According to r²SCAN, Reuss's bound at 300 K, Sr$_{2}$RuH$_{6}$ in Fm$\bar{3}$m has a r2SCAN-calculated K$_{Reuss}$ at room temperature of 46.8 GPa.
At the r²SCAN, Reuss's bound at 300 K level, Mg$_{5}$Pd$_{6}$Ag$_{4}$Si$_{16}$ in F$\bar{4}$3m shows a r2SCAN-calculated K$_{Reuss}$ at room temperature of 103.6 GPa.